{"compound": "a-Se61Ge26S13", "method": "r2SCAN+rVV10", "remark": "a learned potential made the glass", "mass density (ρ) [g/cm³]": 3.890, "elastic modulus [GPa]": 13.780, "CN_avg": 2.523, "bond length (mean) [Å]": 2.347, "formation energy [eV/atom]": -0.162}
{"compound": "orthorhombic Cs4Tl2PbHg8CdS16", "space_group": "F222, No. 22", "method": "DFT (r2SCAN)", "calculated density [g/cm³]": 5.56, "energy relative to competing phases [meV/atom]": 38, "atomisation energy per atom [eV/atom]": 2.47}
{"compound": "Bi2IrVTe6", "space_group": "P-1", "method": "r2SCAN+rVV10", "calculated density [g/cm³]": 8.04, "energy relative to competing phases [meV/atom]": 76, "atomisation energy per atom [eV/atom]": 3.56, "density of states at the Fermi energy [per eV per atom]": 0.10}
{"compound": "amorphous Ta58Si19Ti16Hf7 oxide", "method": "r2SCAN+rVV10", "remark": "a learned potential made the glass", "mass density (ρ) [g/cm³]": 6.15}
{"compound": "triclinic AlPSe2S2", "space_group": "P1, No. 1", "system": "no spin", "method": "r2SCAN+rVV10", "calculated density [g/cm³]": 2.88, "atomisation energy per atom [eV/atom]": 3.69}
{"compound": "GdxY1−xTaO4 (x = 0.75)", "space_group": "C2/c, No. 15", "system": "randomly mixed alloy", "method": "DFT (r2SCAN)", "calculated density [g/cm³]": 8.50, "unit-cell volume increase over the Vegard value [%]": 0.0}
{"compound": "a-La2O3-TiO2-SiO2 (molar ratio 24.2:46:29.8)", "method": "r2SCAN+rVV10", "remark": "a learned potential made the glass", "mass density (ρ) [g/cm³]": 4.672, "elastic modulus [GPa]": 89.647, "mean cationic coordination number ⟨CN⟩": 5.888, "bond length (mean) [Å]": 2.172, "formation energy [eV/atom]": -3.463}
{"compound": "cubic NiV5S8", "space_group": "F-43m, No. 216", "method": "DFT (r2SCAN)", "calculated density [g/cm³]": 3.89}